Simulation summary

With r2SCAN with HSE06 band edges, we obtain for a nitrogen vacancy defect (Vac(N)) in Ca1 Ge1 Mg3 N4 (#8) (site 2a at 0.73 0 0.33) (remark: further charges may be stable) a no. of unpaired electrons for defect charge +3 of 0.00, a no. of unpaired electrons for defect charge +2 of 1 and a no. of unpaired electrons for defect charge +1 of 0.00.
Calculations on a zirconium antisite on the vanadium site (Zr(V)) in Ca1 O8 V2 Zr1 (#119) (site 2b at 0 0 0.5) with r2SCAN with HSE06 band edges yield a no. of unpaired electrons for defect charge +2 of 1, a no. of unpaired electrons for defect charge +1 of 0.00 and a no. of unpaired electrons for defect charge -1 of 0.00.
With r2SCAN with HSE06 band edges, we obtain for a sulfur vacancy defect (Vac(S)) in Ca1 O1 S1 Zn1 (#186) a no. of unpaired electrons for defect charge +2 of 0.00, a no. of unpaired electrons for defect charge 0 of 0.00, a no. of unpaired electrons for defect charge -1 of 1 and a no. of unpaired electrons for defect charge -2 of 0.00.
With r2SCAN with HSE06 band edges, we obtain for cobalt substituting for silicon (Co(Si)) in 9R-BaSiO3 (site 6c at 0 0 0.38) (remark: Its formation energy is below zero at every Fermi level, so either the crystal takes up this defect in bulk, or a competing phase that would limit it isn't listed) a no. of unpaired electrons for defect charge 0 of 1, a no. of unpaired electrons for defect charge -1 of 0.00, a no. of unpaired electrons for defect charge -2 of 3 and a no. of unpaired electrons for defect charge -3 of 2.
Calculations on lithium substituting for zinc (Li(Zn)) in ordered ZnSe0.5S0.5 (#115) with r2SCAN with HSE06 band edges (remark: further charges may be stable) yield a no. of unpaired electrons for defect charge 0 of 1 and a no. of unpaired electrons for defect charge -1 of 0.00.
With r2SCAN with HSE06 band edges, we obtain for the manganese interstitial (Mn(i)) in Ga1 In1 O4 Zn1 (#160) (remark: further charges may be stable) a no. of unpaired electrons for defect charge +4 of 3, a no. of unpaired electrons for defect charge +3 of 4 and a no. of unpaired electrons for defect charge +2 of 5.
Calculations on magnesium substituting for indium (Mg(In)) in Ca1 In2 S4 (#66) with r2SCAN with HSE06 band edges (remark: further charges may be stable) yield a no. of unpaired electrons for defect charge 0 of 1 and a no. of unpaired electrons for defect charge -1 of 0.00.
Calculations on a sulfur vacancy defect (Vac(S)) in Ge1 S1 Se1 (#14) with r2SCAN+rVV10 with HSE06 band edges yield a no. of unpaired electrons for defect charge +2 of 0.00, a no. of unpaired electrons for defect charge 0 of 0.00, a no. of unpaired electrons for defect charge -1 of 1 and a no. of unpaired electrons for defect charge -2 of 0.00.
Calculations on S vacancy in SrLuCuS3 (Cmcm) (site 8f at 0 0.37 0.56) with r2SCAN with HSE06 band edges (remark: further charges may be stable) yield a no. of unpaired electrons for defect charge +2 of 0.00, a no. of unpaired electrons for defect charge +1 of 1 and a no. of unpaired electrons for defect charge 0 of 0.00.
Calculations on a copper antisite on the gallium site (Cu(Ga)) in Be1 Cu1 Ga1 Se3 (#8) with r2SCAN with HSE06 band edges (remark: further charges may be stable) yield a no. of unpaired electrons for defect charge -1 of 1 and a no. of unpaired electrons for defect charge -2 of 0.00.
With r2SCAN with HSE06 band edges, we obtain for a silicon antisite on the zinc site (Si(Zn)) in chalcopyrite ZnSiP2 a no. of unpaired electrons for defect charge +2 of 0.00, a no. of unpaired electrons for defect charge +1 of 1 and a no. of unpaired electrons for defect charge 0 of 0.00.
With r2SCAN+rVV10 with HSE06 band edges, we obtain for a tantalum vacancy defect (Vac(Ta)) in Ag1 Cu2 Se4 Ta1 (#111) a no. of unpaired electrons for defect charge +1 of 0.00, a no. of unpaired electrons for defect charge 0 of 1, a no. of unpaired electrons for defect charge -1 of 2, a no. of unpaired electrons for defect charge -2 of 1 and a no. of unpaired electrons for defect charge -3 of 0.00.
With r2SCAN with HSE06 band edges, we obtain for interstitial nitrogen (N(i)) in Al7 B1 N8 (#8) (remark: further charges may be stable) a no. of unpaired electrons for defect charge +3 of 0.00, a no. of unpaired electrons for defect charge +2 of 1, a no. of unpaired electrons for defect charge 0 of 1, a no. of unpaired electrons for defect charge -1 of 0.00 and a no. of unpaired electrons for defect charge -3 of 0.00.
With r2SCAN with HSE06 band edges, we obtain for interstitial O in Sc2Mo3O12 (Pbcn) a no. of unpaired electrons for defect charge +2 of 0.00, a no. of unpaired electrons for defect charge +1 of 1, a no. of unpaired electrons for defect charge 0 of 0.00 and a no. of unpaired electrons for defect charge -2 of 0.00.
With r2SCAN+rVV10 with HSE06 band edges, we obtain for a silicon vacancy defect (Vac(Si)) in orthorhombic SiAs2 (#55) (site 4h at 0.19 0.76 0.5) (remark: further charges may be stable) a no. of unpaired electrons for defect charge 0 of 0.00, a no. of unpaired electrons for defect charge -1 of 1 and a no. of unpaired electrons for defect charge -2 of 0.00.
With r2SCAN with HSE06 band edges, we obtain for nitrogen substituting for oxygen (N(O)) in La2 O7 Si2 (#1) (site 1a at 0.56 0.63 0.11) a no. of unpaired electrons for defect charge +3 of 0.00, a no. of unpaired electrons for defect charge +2 of 1, a no. of unpaired electrons for defect charge +1 of 0.00, a no. of unpaired electrons for defect charge 0 of 1 and a no. of unpaired electrons for defect charge -1 of 0.00.